Calculations on Ta2ON2 (space group I4/mmm, tetragonal) with DFT-r2SCAN yield a cell volume per atom of 11.5 A^3/atom. With HISS, we obtain for RhZr2 (space group I4/mcm) a cell volume per atom of 20.0 A^3/atom. Calculations on Cu2SnSe2Te (space group Imm2, orthorhombic) with MACE-MPA-0 (machine-learned potential) yield a cell volume per atom of 25.8 A^3/atom. Calculations on ordered Ba0.25Ca0.75Se (space group P6_3/mmc, hexagonal) with r²SCAN+rVV10 yield a cell volume per atom of 28.0 A^3/atom. Calculations on TiIrGe (space group P-62c) with DFT-r2SCAN yield a cell volume per atom of 15.4 A^3/atom. Calculations on ZnPb4S4Se (space group P1) with PET-OMat-S (machine-learned potential) yield a cell volume per atom of 26.8 A^3/atom. With DFT (LDA), we obtain for schreibersite (triiron phosphide) a cell volume per atom of 10.2 A^3/atom. Calculations on K2CdSnS4 (space group I-42m, tetragonal) with PET-OMat-S (machine-learned potential) yield a cell volume per atom of 26.9 A^3/atom. Calculations on RbCm(SO4)2 (space group P2/c) with DFT-r2SCAN yield a cell volume per atom of 15.2 A^3/atom. Calculations on Zr6PtAl2 (space group P-62m, hexagonal) with DFT-r2SCAN yield a cell volume per atom of 21.0 A^3/atom. Calculations on CoRh3Ga2 (space group P4/mmm, tetragonal) with DFT-r2SCAN yield a cell volume per atom of 13.3 A^3/atom. With r²SCAN+rVV10, we obtain for BaMgSnSb2 (space group Cmc2_1, orthorhombic) a cell volume per atom of 32.9 A^3/atom.